First-principles data

Formula  Method  Remark  Result
fcc Rh(100)/tetragonal Ba2SnO4(001)  r2SCAN+rVV10 with HSE06 band edges  this method failed a lab check: a barrier's change between two metals on one substrate  electron Schottky barrier 1.79 eV; hole Schottky barrier 2.63 eV
cubic LiZn(111)/tetragonal WO3(001)  r2SCAN+rVV10 with HSE06 band edges  this method failed a lab check: a barrier's change between two metals on one substrate  electron Schottky barrier -0.81 eV; hole Schottky barrier 2.48 eV
marcasite-type CuSe2(101)/δ-ZnCl2(010)  r2SCAN+rVV10 with HSE06 band edges  this method failed a lab check: a barrier's change between two metals on one substrate  electron Schottky barrier 2.67 eV; hole Schottky barrier 2.90 eV
rhombohedral Sb(0001)/cubic LaAlO3(110)  r2SCAN+rVV10 with HSE06 band edges  this method failed a lab check: a barrier's change between two metals on one substrate  electron Schottky barrier 1.68 eV; hole Schottky barrier 3.19 eV
Cu3Au(111) on YVO4(110) (zircon structure)  r2SCAN+rVV10 with HSE06 band edges  -  electron Schottky barrier 0.36 eV
Ag on BP(110)  r2SCAN with HSE06 band edges  this method failed a lab check: a barrier's change between two contacts on one III–V crystal; this method failed a lab check: a barrier's change between two nitrides or other such compounds on Si or Ge  electron Schottky barrier 1.18 eV; hole Schottky barrier 0.769 eV
cubic TaN(100)/monoclinic Sc2Si2O7(010)  r2SCAN+rVV10 with HSE06 band edges  this method failed a lab check: a barrier's change between two metals on one substrate  electron Schottky barrier 1.69 eV; hole Schottky barrier 4.70 eV
hexagonal YCu5(0001)/hexagonal BN(0001)  r2SCAN+rVV10 with HSE06 band edges  this method failed a lab check: a barrier's change between two metals on one substrate  electron Schottky barrier 2.17 eV; hole Schottky barrier 3.35 eV
V(110)/YOF(0001)  r2SCAN+rVV10 with HSE06 band edges  -  electron Schottky barrier 2.35 eV
TiAl(101) on SrHfO3(001) (orthorhombic perovskite structure)  r2SCAN+rVV10 with HSE06 band edges  -  electron Schottky barrier 0.98 eV
CuAu(101)/LaOCl(001)  r2SCAN+rVV10 with HSE06 band edges  -  electron Schottky barrier 2.21 eV
MoSi2–ZnSe(001) interface  r2SCAN with HSE06 band edges  this method failed a lab check: a barrier's change between two contacts on one III–V crystal; this method failed a lab check: a barrier's change between two nitrides or other such compounds on Si or Ge  electron Schottky barrier 1.30 eV; hole Schottky barrier 0.99 eV
LaPt5–SiGe(110) interface  r2SCAN with HSE06 band edges  this method failed its lab check  electron Schottky barrier 0.77 eV; hole Schottky barrier 0.27 eV
hexagonal Mg(0001)/tetragonal AgInS2(110)  r2SCAN+rVV10 with HSE06 band edges  this method failed a lab check: a barrier's change between two metals on one substrate  electron Schottky barrier -0.135 eV; hole Schottky barrier 1.59 eV
monolayer MoSSe (Se side down) on NbSe2  r2SCAN+rVV10 with HSE06 band edges  this method failed a lab check: a barrier's change between two contacts, against spectra  electron Schottky barrier 1.73 eV; hole Schottky barrier 0.213 eV
Pm-3m ThRh3(110) on F-43m LiZnN(110)  r2SCAN+rVV10 with HSE06 band edges  this method failed a lab check: a barrier's change between two metals on one substrate  electron Schottky barrier 0.80 eV; hole Schottky barrier 1.09 eV